First-principles data

compound, symmetry, system, theory, remark, defect formation energy [eV]
Sn2Ge3C, Cm, "neutral C interstitial, 30-atom cell, from the pure elements", DFT-HSE06, doubtful: it includes the strain energy of another functional's geometry, 1.3
Sc6SbAs3S2, P-1, "neutral N interstitial, 36-atom cell, from the pure elements", PET-MAD-S 1.6 (machine-learned potential), -, 0.3
Pt4Sn, C2/c, "neutral Pt vacancy (11-fold site), 30-atom cell, Pt-rich", DFT-PBEsol, -, 1.0
RuCoAl2, Pmm2, "neutral C at an interstitial site, 24-atom cell, from the pure elements", DFT-r2SCAN, -, 1.9